Simulation summary

Crystal & Space group & Theory & Formation energy [eV per atom] \\
\hline
AlPd₂Mg₈ & C2/m & r²SCAN & -0.2 \\